[r²SCAN] AgIr2O6 (P-31m): shear elastic modulus = 36.5 GPa, E = 97.2 GPa, Poisson's ratio (μ) = 0.33, density ρ = 8.97 g/cm3, bulk modulus under hydrostatic loading = 78.1 GPa, universal elastic anisotropy (AU) = 2.4
[r²SCAN] orthorhombic ScPtCu (Cmcm, #63): shear elastic modulus = 48.7 GPa, E = 132 GPa, Poisson's ratio (μ) = 0.35, density ρ = 10.8 g/cm3, bulk modulus under hydrostatic loading = 147 GPa, universal elastic anisotropy (AU) = 0.51